Task: estimate the PBE result for B8 FeO (P63/mmc) (remark: not the ground state).
Answer: volume of the unit cell 39.73 Å³ and number of atoms in the cell 4

Task: estimate the PET-MAD-S 1.6+D3(BJ) (machine-learned potential) result for C6Br6 (P2_1/c).
Answer: volume of the unit cell 518.0 Å³, number of atoms in the cell 24 and volume per atom 21.58 Å³